{"compound": "h-scandium mononitride", "space_group": "P63/mmc", "method": "DFT (r2SCAN)", "unit cell volume [Å³]": 54.00, "number of atoms in the cell": 4, "volume per atom [Å³]": 13.50}
{"compound": "PdS2 (palladium disulfide)", "space_group": "Pbca", "method": "r2SCAN+rVV10", "cell volume (Z = 8) [Å³]": 457.0}
{"compound": "CsI2Br (cesium bromodiiodide)", "space_group": "Pnma", "method": "DFT (r2SCAN)", "cell volume V [Å³]": 727.6, "number of atoms in the cell": 16, "volume per atom [Å³]": 45.47}
{"compound": "CuHgSm", "space_group": "P63/mmc", "method": "DFT (r2SCAN)", "unit cell volume (Z = 2) [Å³]": 129.7}
{"compound": "BCaIr", "space_group": "P42/mmc", "method": "DFT (PBEsol)", "unit-cell volume (Z = 2) [Å³]": 103.1, "volume per atom [Å³]": 17.18}
{"compound": "S7Ta4Te", "space_group": "P63mc", "method": "r2SCAN+rVV10", "cell volume V [Å³]": 499.4, "number of formula units Z": 2}
{"compound": "PbSrTi2O6", "space_group": "Fm-3m", "method": "DFT (PBEsol)", "cell volume [Å³]": 478.8, "number of formula units Z": 4}
{"compound": "GaInSb2Se2", "space_group": "Pm", "method": "PET-OMAD-S+D3(BJ) (machine-learned potential)", "volume of the unit cell [Å³]": 169.2, "number of atoms in the cell": 6}
{"compound": "TaTi2W5", "space_group": "C2/m", "method": "DFT (PBEsol)", "unit cell volume (16 atoms) [Å³]": 252.8, "volume per atom [Å³]": 15.80}
{"compound": "BiS (bismuth monosulfide)", "space_group": "P-3m1", "method": "DFT (LDA)", "volume of the unit cell [Å³]": 310.1, "number of atoms in the cell": 12}
{"compound": "SnSi15", "space_group": "Amm2", "method": "DFT (PBEsol)", "cell volume (32 atoms) [Å³]": 667.3}
{"compound": "Au2RhZr", "space_group": "I4/mmm", "method": "DFT (r2SCAN)", "unit-cell volume [Å³]": 135.9, "number of atoms in the cell": 8}
{"compound": "CuPt8Y3", "space_group": "R3m", "method": "DFT (r2SCAN)", "cell volume (hexagonal axes) [Å³]": 652.7, "number of formula units Z": 3, "volume per atom [Å³]": 18.13}
{"compound": "C7H5I2NO2", "space_group": "P-1", "method": "r2SCAN+D3(BJ)", "unit cell volume (Z = 2) [Å³]": 453.0}
{"compound": "NbTa", "space_group": "P4/mmm", "method": "MACE-MPA-0 (machine-learned potential)", "volume of the conventional unit cell [Å³]": 37.13, "number of formula units Z": 1}
{"compound": "Cd4SSe2Te", "space_group": "I-42m", "method": "DFT (PBEsol)", "conventional cell volume [Å³]": 454.9, "number of formula units Z": 2}
{"compound": "Co2LaSi3", "space_group": "Cmcm", "method": "DFT (r2SCAN)", "unit-cell volume (Z = 4) [Å³]": 355.4}
{"compound": "Ba4CuF12Ni", "space_group": "C2/m", "method": "SevenNet-l3i5 (machine-learned potential)", "unit-cell volume (36 atoms) [Å³]": 566.5, "volume per atom [Å³]": 15.74}
{"compound": "AlAs2Y", "space_group": "P3m1", "method": "DFT (r2SCAN)", "volume of the conventional unit cell [Å³]": 98.12, "number of formula units Z": 1}
{"compound": "AgH2AlCO5", "space_group": "Imma", "method": "DFT (LDA)", "unit cell volume [Å³]": 378.3, "number of atoms in the cell": 40}
{"compound": "Ge5S3Te2", "space_group": "C2/m", "method": "SevenNet-l3i5 (machine-learned potential)", "volume of the conventional unit cell [Å³]": 457.9, "number of atoms in the cell": 20}
{"compound": "tetragonal bismuth oxide bromide", "method": "HSE06+D3", "unit cell volume [Å³]": 129.0, "number of atoms in the cell": 6, "volume per atom [Å³]": 21.50}
{"compound": "Sn2TiZr5", "space_group": "I4/mmm", "method": "PET-OMat-S (machine-learned potential)", "unit-cell volume [Å³]": 347.8, "number of formula units Z": 2}
{"compound": "Mg2HgO3", "space_group": "R-3m", "method": "DFT (LDA)", "unit cell volume (hexagonal axes, 18 atoms) [Å³]": 208.5}
{"compound": "HfN5Nb4", "space_group": "I4/m", "method": "DFT (PBE)", "conventional cell volume [Å³]": 220.8, "number of formula units Z": 2}
{"compound": "ScIr2Co", "space_group": "P4/mmm", "method": "SevenNet-l3i5 (machine-learned potential)", "unit-cell volume [Å³]": 59.16, "number of formula units Z": 1}
{"compound": "Bi8In3GaNb4O28", "space_group": "P2/m", "method": "hybrid DFT (HSE06)", "volume of the unit cell [Å³]": 598.4, "number of formula units Z": 1}
{"compound": "S5Sc8Se7", "space_group": "C2", "method": "MACE-MPA-0 (machine-learned potential)", "unit cell volume (40 atoms) [Å³]": 926.3, "volume per atom [Å³]": 23.16}
{"compound": "C8Nb2Sc2TiZr3", "space_group": "C2/m", "method": "DFT (PBEsol)", "unit cell volume [Å³]": 374.9, "number of atoms in the cell": 32, "volume per atom [Å³]": 11.72}
{"compound": "BiLa5Se4", "space_group": "I4/m", "method": "DFT (PBEsol)", "unit cell volume (20 atoms) [Å³]": 577.2, "volume per atom [Å³]": 28.86}
{"compound": "Br6Cd2Mn", "space_group": "P-31m", "method": "r2SCAN+rVV10", "unit cell volume [Å³]": 252.4, "number of atoms in the cell": 9}
{"compound": "NaFeO2", "space_group": "Pna21", "method": "r2SCAN+U", "unit cell volume (Z = 4) [Å³]": 217.4}